Computed values

Within DFT (PBEsol), monoclinic MgMn<sub>2</sub>Hg<sub>2</sub>Te<sub>5</sub> [No. 8] (non-spin-polarized) is found to have an energy relative to the FM-initialized state of 1410 meV per Mn atom.